Computed values

At the EAM (force field) level, FeNi2 (I4/mmm) shows a unit-cell volume (6 atoms) of 66.87 Å³.

At the SevenNet-0 (machine-learned potential) level, EuCu4P3 (P4/mmm) shows a unit-cell volume (8 atoms) of 121.1 Å³.

At the GFN1-xTB (tight binding) level, SiGe (I-4m2) shows a unit-cell volume of 276.6 Å³, a number of formula units Z of 6 and a volume per atom of 23.05 Å³.

At the rev-vdW-DF2 level, ZrMnTe4 (P-3m1) shows a unit-cell volume (6 atoms) of 163.4 Å³.

At the LDA level, Ge4Te7Se (P3m1) shows a unit-cell volume of 310.7 Å³ and a number of formula units Z of 1.

According to MACE-MPA-0+D3(BJ) (machine-learned potential), ordered Ga0.8Al0.2P (I-4m2) has a unit-cell volume (20 atoms) of 404.4 Å³.

At the HSE06 level, Li4NI (R-3m) shows a unit-cell volume (hexagonal axes, Z = 3) of 277.1 Å³.

According to LDA, ZrMg3 (Pm-3m) has a unit-cell volume (4 atoms) of 82.97 Å³ and a volume per atom of 20.74 Å³.

According to PET-OMat-S (machine-learned potential), Pb2Cd2Sn4TeS7 (Cm) has a unit-cell volume (32 atoms) of 863.5 Å³.

At the GGA-PBEsol level, Nb3Cr5 (Im-3m) shows a unit-cell volume of 217.2 Å³, a number of formula units Z of 2 and a volume per atom of 13.58 Å³.

At the r²SCAN level, AuAlS2 (I-42d) shows a unit-cell volume (16 atoms) of 333.3 Å³.

At the MACE-MPA-0+D3(BJ) (machine-learned potential) level, NaSb2NbO6 (P4mm) shows a unit-cell volume of 145.3 Å³, a number of formula units Z of 1 and a volume per atom of 14.53 Å³.

At the r²SCAN+D3(BJ) level, AsP5 (Cm) shows a unit-cell volume of 244.4 Å³, a number of atoms in the cell of 12 and a volume per atom of 20.36 Å³.

At the SevenNet-l3i5 (machine-learned potential) level, Ti2CoAl3 (R-3m) shows a unit-cell volume (hexagonal axes, Z = 3) of 265.4 Å³ and a volume per atom of 14.75 Å³.

According to WC, barium fluorotitanate (R-3m) has a unit-cell volume (hexagonal axes, 24 atoms) of 337.7 Å³ and a volume per atom of 14.07 Å³.

At the r²SCAN level, pyrite-type GeN2 (Pa-3) shows a unit-cell volume of 102.4 Å³ and a number of formula units Z of 4.

According to HSE06, GdAu3O6 (P31m) has a unit-cell volume of 402.6 Å³ and a number of formula units Z of 3.

At the r²SCAN+U level, TlNiCl3 (P63/mmc) shows a unit-cell volume (Z = 2) of 241.6 Å³.

According to r²SCAN, CaZnSbH (R3m) has a unit-cell volume (hexagonal axes, 12 atoms) of 255.8 Å³ and a volume per atom of 21.32 Å³.

According to PBEsol+D3(BJ), Zn3S2Te (P3m1) has a unit-cell volume (6 atoms) of 130.4 Å³ and a volume per atom of 21.74 Å³.

At the SevenNet-0 (machine-learned potential) level, Ca2FeN2 (C2/m) (remark: not the ground state) shows a unit-cell volume (Z = 4) of 309.1 Å³.

According to GGA-PBEsol, CaTi4Sn3O12 (P-1) has a unit-cell volume (Z = 2) of 567.2 Å³ and a volume per atom of 14.18 Å³.

At the MACE-MPA-0 (machine-learned potential) level, ordered Cd0.25Zn0.75Se0.25Te0.75 (Pmm2) shows a unit-cell volume of 238.3 Å³, a number of atoms in the cell of 8 and a volume per atom of 29.79 Å³.

According to r²SCAN, Ni12Ga3Si (P4/mmm) has a unit-cell volume (Z = 1) of 174.6 Å³.

According to r²SCAN+U, CoFe2F6 (C2/m) has a unit-cell volume of 212.4 Å³ and a number of atoms in the cell of 18.

According to LDA, antifluorite dipotassium monoxide has a unit-cell volume of 235.8 Å³ and a number of atoms in the cell of 12.

At the r²SCAN+rVV10 level, BiCuSe2 (Pnma) shows a unit-cell volume of 393.0 Å³ and a number of atoms in the cell of 16.

According to PBE+U, NiAs3O9 (Cc) has a unit-cell volume of 723.3 Å³ and a number of atoms in the cell of 52.

According to r²SCAN+U, LiGe2VO6 (P21/c) has a unit-cell volume (40 atoms) of 442.0 Å³.

At the r²SCAN level, Ca2Pd2Ga (Fdd2) shows a unit-cell volume (40 atoms) of 865.6 Å³.

According to GGA-PBEsol, Ba3NiN2O (P4/mmm) has a unit-cell volume (Z = 1) of 144.4 Å³ and a volume per atom of 20.62 Å³.

According to GFN1-xTB (tight binding), W3ZrSe8 (P-6m2) has a unit-cell volume of 240.8 Å³ and a number of formula units Z of 1.